The (211) face of Hf2TaSi2 (hafnium tantalum silicide) (space group P4/mbm) was studied in DFT-r2SCAN, where its surface energy equals 2.33 J/m². Fe6TeO12(10-11) (space group R-3) was studied in DFT-r2SCAN, where its surface energy equals 0.84 J/m².